DFT results

Formula	Symmetry	Theory	Unit cell volume (hexagonal axes, 36 atoms) [Å³]
YZr2Zn9	R-3m	r²SCAN	594.6